Computed values

[r²SCAN+U] Na5LiNi2(CO3)2(PO4)2 in Pm: energy separation to the next valence band of the same spin = 0.02 eV
[r²SCAN+U] Na2V(SO4)F3 in P-1: energy separation to the next valence band of the same spin = 0.35 eV, magnitude of the VBM offset between spin channels = 0.11 eV
[r2SCAN] europium(II) metaborate in Pbcn, #60: energy separation to the next valence band of the same spin = 0.00 eV
[r²SCAN+U] rhombohedral cobalt hexafluorozirconate: energy separation to the next valence band of the same spin = 0.00 eV
[r²SCAN+U] MoV3O6 in R3, #146: energy separation to the next valence band of the same spin = 0.00 eV
[r²SCAN+U+rVV10] MnNaCsBr4 in P21/m, #11: energy separation to the next valence band of the same spin = 0.24 eV
[r²SCAN+U] CrBiGeO5 in P-1, #2: energy separation to the next valence band of the same spin = 0.04 eV
[r²SCAN+rVV10] SnNp2Rb2Se6 in C2/m, #12: energy separation to the next valence band of the same spin = 0.09 eV
[r²SCAN+U] Ba2LaCu2CoO7 in Pmmm: energy separation to the next valence band of the same spin = 0.00 eV
[r²SCAN+U+rVV10] MnHgTl2Br6 in P-1, #2: energy separation to the next valence band of the same spin = 0.56 eV
[r²SCAN+U+rVV10] MnCs3Cl5 in I4/mcm, #140: energy separation to the next valence band of the same spin = 0.00 eV
[r2SCAN] MnLa2BaS5 in I4/mcm, #140: energy separation to the next valence band of the same spin = 0.00 eV
[r²SCAN+U] Fe2NdBaO5 in Pmma, #51: energy separation to the next valence band of the same spin = 0.00 eV
[r²SCAN+U] NiMg6CaO8 in P4/mmm, #123: energy separation to the next valence band of the same spin = 0.39 eV
[r²SCAN+U] Ra2MnMoO6 in Fm-3m: energy separation to the next valence band of the same spin = 0.02 eV
[r²SCAN+U+rVV10] MoAgKBr6 in C2/c, #15: energy separation to the next valence band of the same spin = 0.00 eV
[r²SCAN+U+rVV10] MoCu2TlCl8 in P-1, #2: energy separation to the next valence band of the same spin = 0.19 eV
[r²SCAN+U] BaMn2V2O8 in R-3: energy separation to the next valence band of the same spin = 0.24 eV
[r2SCAN] RhCoIO6 in P-31c, #163: energy separation to the next valence band of the same spin = 0.01 eV
[r2SCAN] CuCaSrO2Cl2 in I4mm, #107: energy separation to the next valence band of the same spin = 0.83 eV
[r²SCAN+rVV10] RhRb2S2 in Immm, #71: energy separation to the next valence band of the same spin = 0.03 eV
[r2SCAN] OsLiO2F2 in P21/c, #14: energy separation to the next valence band of the same spin = 0.00 eV
[r2SCAN] NpHo6O12 in R-3, #148: energy separation to the next valence band of the same spin = 0.36 eV, magnitude of the VBM offset between spin channels = 0.38 eV